Calculated properties

We ran r2SCAN meta-GGA on Zr₂Mo (Fd-3m, cubic) and found that its hull distance is 87 meV atom⁻¹, its atomisation energy per atom is 5.65 eV per atom, its DOS(EF) is 0.89 per eV per atom, its bare electronic specific heat coefficient γ is 6.33 mJ/(mol K²) and its calculated density is 7.50 g/cm3.
We ran r2SCAN meta-GGA on HfNiRhGa (F-43m, cubic) and found that its hull distance is 91 meV atom⁻¹, its atomisation energy per atom is 5.53 eV per atom, its DOS(EF) is 0.38 per eV per atom, its bare electronic specific heat coefficient γ is 3.56 mJ/(mol K²), its calculated density is 11.62 g/cm3 and its E_form (SOC) is -0.706 eV per atom.
We ran r2SCAN meta-GGA on Zr₃Bi (P2₁/m, monoclinic) and found that its hull distance is 55 meV atom⁻¹, its atomisation energy per atom is 5.11 eV per atom, its DOS(EF) is 0.83 per eV per atom, its bare electronic specific heat coefficient γ is 7.84 mJ/(mol K²), its calculated density is 8.31 g/cm3 and its E_form (SOC) is -0.247 eV per atom.
We ran r2SCAN meta-GGA on BaIr3Zn2 (P6/mmm) and found that its hull distance is 86 meV atom⁻¹, its atomisation energy per atom is 4.63 eV per atom, its DOS(EF) is 0.88 per eV per atom, its bare electronic specific heat coefficient γ is 12.48 mJ/(mol K²), its calculated density is 12.92 g/cm3 and its E_form (SOC) is -0.252 eV per atom.
When ordered Mg₂In₁.₅Ga₁.₅ (I-43d, cubic) is calculated with r2SCAN meta-GGA, the hull distance is 104 meV atom⁻¹, the atomisation energy per atom is 2.30 eV per atom, the DOS(EF) is 0.31 per eV per atom, the bare electronic specific heat coefficient γ is 3.65 mJ/(mol K²) and the calculated density is 4.94 g/cm3.
When Ba₂Ga₂Al₃ (C2/m, monoclinic) is calculated with r2SCAN meta-GGA, the hull distance is 77 meV atom⁻¹, the atomisation energy per atom is 3.28 eV per atom, the DOS(EF) is 0.40 per eV per atom, the bare electronic specific heat coefficient γ is 6.58 mJ/(mol K²) and the calculated density is 4.20 g/cm3.
When RhSb₂ (Pnnm, orthorhombic) is calculated with r2SCAN meta-GGA, the hull distance is 20 meV atom⁻¹, the atomisation energy per atom is 3.99 eV per atom, the DOS(EF) is 0.23 per eV per atom, the bare electronic specific heat coefficient γ is 1.62 mJ/(mol K²), the calculated density is 8.62 g/cm3 and the E_form (SOC) is -0.481 eV per atom. Measurements on RhSb2 (arsenopyrite, P21/c) find a density of 8.867 g/cm³ (298 K).
We ran r2SCAN meta-GGA on WMo₂ (P-3m1, trigonal) and found that its hull distance is 5 meV atom⁻¹, its atomisation energy per atom is 6.41 eV per atom, its DOS(EF) is 0.49 per eV per atom, its bare electronic specific heat coefficient γ is 3.42 mJ/(mol K²), its calculated density is 13.22 g/cm3 and its E_form (SOC) is 0.008 eV per atom.
When FeZn7 (Fm-3m) is calculated with r2SCAN meta-GGA, the hull distance is 27 meV atom⁻¹, the atomisation energy per atom is 1.86 eV per atom, the DOS(EF) is 0.28 per eV per atom, the bare electronic specific heat coefficient γ is 5.20 mJ/(mol K²) and the calculated density is 7.86 g/cm3. Experimentally, FeZn7 (δ1, P63/mmc) has a density of 7.25 g/cm³.
When Ta₄W₃Ru (Pmmm, orthorhombic) is calculated with r2SCAN meta-GGA, the hull distance is 4 meV atom⁻¹, the atomisation energy per atom is 7.98 eV per atom, the DOS(EF) is 0.40 per eV per atom, the bare electronic specific heat coefficient γ is 7.60 mJ/(mol K²), the calculated density is 17.3 g/cm3 and the E_form (SOC) is -0.232 eV per atom.
When YPt₂Zn₄ (P4₂/mnm, tetragonal) is calculated with r2SCAN meta-GGA, the hull distance is 0.0 meV atom⁻¹, the atomisation energy per atom is 3.77 eV per atom, the DOS(EF) is 0.33 per eV per atom, the bare electronic specific heat coefficient γ is 5.53 mJ/(mol K²), the calculated density is 10.5 g/cm3 and the E_form (SOC) is -0.703 eV per atom.
We ran r2SCAN meta-GGA on Sr2Ni12Ge7 (P-6) and found that its hull distance is 69 meV atom⁻¹, its atomisation energy per atom is 4.46 eV per atom, its DOS(EF) is 0.63 per eV per atom, its bare electronic specific heat coefficient γ is 31.3 mJ/(mol K²) and its calculated density is 7.83 g/cm3.
We ran r2SCAN meta-GGA on Y₅Mg₄Ga (P4/mmm, tetragonal) and found that its hull distance is 24 meV atom⁻¹, its atomisation energy per atom is 3.25 eV per atom, its DOS(EF) is 0.72 per eV per atom, its bare electronic specific heat coefficient γ is 17.0 mJ/(mol K²) and its calculated density is 3.82 g/cm3.
We ran r2SCAN meta-GGA on Mn₂Pu₅S₁₂ (C2/m, monoclinic) and found that its hull distance is 18 meV atom⁻¹, its atomisation energy per atom is 4.73 eV per atom, its DOS(EF) is 0.52 per eV per atom, its bare electronic specific heat coefficient γ is 23.4 mJ/(mol K²), its calculated density is 6.55 g/cm3 and its E_form (SOC) is -1.664 eV per atom.
When BaMgSn₆ (P4/mmm, tetragonal) is calculated with r2SCAN meta-GGA, the hull distance is 138 meV atom⁻¹, the atomisation energy per atom is 3.09 eV per atom, the DOS(EF) is 0.55 per eV per atom, the bare electronic specific heat coefficient γ is 10.48 mJ/(mol K²), the calculated density is 5.84 g/cm3 and the E_form (SOC) is -0.173 eV per atom.
When Ta₂Mn₂₁C₆ (Fmm2, orthorhombic) is calculated with r2SCAN meta-GGA, the hull distance is 140 meV atom⁻¹, the atomisation energy per atom is 4.47 eV per atom, the DOS(EF) is 0.50 per eV per atom, the bare electronic specific heat coefficient γ is 33.9 mJ/(mol K²), the calculated density is 8.43 g/cm3 and the E_form (SOC) is -0.009 eV per atom.
When ScPtCuAu (I-4m2, tetragonal) is calculated with r2SCAN meta-GGA, the hull distance is 87 meV atom⁻¹, the atomisation energy per atom is 4.97 eV per atom, the DOS(EF) is 0.36 per eV per atom, the bare electronic specific heat coefficient γ is 3.36 mJ/(mol K²), the calculated density is 13.18 g/cm3 and the E_form (SOC) is -0.719 eV per atom.
When La6As2P3Te (C2/m) is calculated with r²SCAN+rVV10, the hull distance is 4 meV atom⁻¹, the atomisation energy per atom is 5.58 eV per atom, the DOS(EF) is 0.21 per eV per atom, the bare electronic specific heat coefficient γ is 5.9 mJ/(mol K²), the calculated density is 5.71 g/cm3 and the E_form (SOC) is -1.862 eV per atom.
We ran r2SCAN meta-GGA on Y₂RuRhGe₂ (Pmc2₁, orthorhombic) and found that its hull distance is 11 meV atom⁻¹, its atomisation energy per atom is 5.54 eV per atom, its DOS(EF) is 0.47 per eV per atom, its bare electronic specific heat coefficient γ is 6.66 mJ/(mol K²) and its calculated density is 7.81 g/cm3.
When LaCu₄Zn (F-43m, cubic) is calculated with r2SCAN meta-GGA, the hull distance is 47 meV atom⁻¹, the atomisation energy per atom is 3.65 eV per atom, the DOS(EF) is 0.53 per eV per atom, the bare electronic specific heat coefficient γ is 7.44 mJ/(mol K²) and the calculated density is 8.11 g/cm3.
We ran r2SCAN meta-GGA on ZrZn2Sn (P4/mmm) and found that its hull distance is 0.0 meV atom⁻¹, its atomisation energy per atom is 3.32 eV per atom, its DOS(EF) is 0.26 per eV per atom, its bare electronic specific heat coefficient γ is 2.44 mJ/(mol K²), its calculated density is 7.80 g/cm3 and its E_form (SOC) is -0.349 eV per atom.
We ran r2SCAN meta-GGA on HfRuSi (Ima2) and found that its hull distance is 0.0 meV atom⁻¹, its atomisation energy per atom is 6.77 eV per atom, its DOS(EF) is 0.32 per eV per atom, its bare electronic specific heat coefficient γ is 2.28 mJ/(mol K²), its calculated density is 11 g/cm3 and its E_form (SOC) is -0.996 eV per atom.
When Ca2Rh2Sb (C2/c) is calculated with r2SCAN meta-GGA, the hull distance is 48 meV atom⁻¹, the atomisation energy per atom is 4.28 eV per atom, the DOS(EF) is 0.25 per eV per atom, the bare electronic specific heat coefficient γ is 2.95 mJ/(mol K²), the calculated density is 6.18 g/cm3 and the E_form (SOC) is -0.761 eV per atom.
When TaVGaC (P-3m1, trigonal) is calculated with r2SCAN meta-GGA, the hull distance is 27 meV atom⁻¹, the atomisation energy per atom is 6.33 eV per atom, the DOS(EF) is 0.48 per eV per atom, the bare electronic specific heat coefficient γ is 4.52 mJ/(mol K²), the calculated density is 9.97 g/cm3 and the E_form (SOC) is -0.558 eV per atom.